r2SCAN+rVV10 run on hexagonal dipotassium oxide (P-62m) finished: net magnetic moment = 0.00 μB per formula unit
r²SCAN run on KIr2B2 (I4/mmm) finished: total spin moment = 0.00 μB/formula unit
r2SCAN+rVV10 run on Ca3AlSb3 (Pnma) finished: magnetic moment per formula unit = 0.00 μB
r²SCAN run on orthorhombic LaY2IrO7 (Cmcm) (remark: another spin order may be lower) finished: net magnetic moment = 2.00 μB/formula unit
r²SCAN run on tetragonal RbMnZnAs2 (P42/mmc) finished: total spin moment per formula unit = 4.0 μB
r2SCANh run on orthorhombic cadmium metatantalate (Pmn21) finished: magnetic moment = 0.00 μB/formula unit
HSE12 run on tetragonal ScRhNi2 (P4/mmm) (remark: doubtful: it relaxed to a cell whose proportions differ from the given one's by over 8%) finished: net moment per formula unit = 1.31 μB
r²SCAN run on monoclinic Ra2PbO4 (C2/m) finished: net magnetic moment per f.u. = 0.00 μ_B
LAK run on tetragonal CsBaMg3P3 (P4/nmm) finished: net moment per formula unit = 0.00 μB
HSE06 run on orthorhombic PtGa2MoO6 (Cmmm) finished: total magnetic moment = 0.00 μB/formula unit
AM05 run on rhombohedral BaSrMn2F12 (R-3m) (remark: another spin order may be lower) finished: magnetic moment = 6.00 μB/formula unit
r2SCAN+U run on triclinic Li3Fe2Si2O8 (P1) finished: total magnetic moment per formula unit = 0.00 μB
PBE0 run on rhombohedral CdMnTe2 (R3m) (remark: not the ground state) finished: magnetic moment = 5.0 μB per formula unit
rev-vdW-DF2 run on trigonal Mo2Te3Se (P3m1) finished: total spin moment = 0.00 μB per formula unit
r²SCAN run on monoclinic SrLaZrTaO4N2 (P21) finished: magnetic moment = 0.00 μB/formula unit
r²SCAN run on tetragonal YCr4Al8 (I4/mmm) finished: net magnetic moment = 0.00 μB per formula unit